{"formula": "AuYC₂", "sg": "#38", "xc": "MACE-MPA-0 (machine-learned potential)", "lowest optical phonon at the zone centre (negative if imaginary) [cm⁻¹]": 101.2}
{"formula": "PbAuNi₂", "sg": "#123", "xc": "DFT-LDA", "lowest optical phonon at the zone centre (negative if imaginary) [cm⁻¹]": 41.05}
{"formula": "CuAuLaCa", "sg": "#38", "xc": "HSE", "lowest optical phonon at the zone centre (negative if imaginary) [cm⁻¹]": 76.00}
{"formula": "CdNiCo₂N", "sg": "#123", "case": "at the lattice parameters of Co₂NiZnN", "xc": "PET-OMat-S (machine-learned potential)", "lowest optical phonon at the zone centre (negative if imaginary) [cm⁻¹]": 150.3}
{"formula": "GaCo₄Ti", "sg": "#216", "xc": "r²SCAN", "remark": "doubtful", "lowest optical phonon at the zone centre (negative if imaginary) [cm⁻¹]": 118.3}
{"formula": "Zn₄Ca₂B₄ON", "sg": "#65", "case": "at the lattice parameters of Ca₂Co₄B₄ON", "xc": "PET-OMat-S (machine-learned potential)", "lowest optical phonon at the zone centre (negative if imaginary) [cm⁻¹]": -59.49}
{"formula": "Pd2NiGe4", "sg": "R-3m", "xc": "MACE-MPA-0 (machine-learned potential)", "lowest optical phonon at the zone centre (negative if imaginary) [cm⁻¹]": 66.40}
{"formula": "Fe₂CdSiP", "sg": "#107", "xc": "HISS", "lowest optical phonon at the zone centre (negative if imaginary) [cm⁻¹]": 119.1}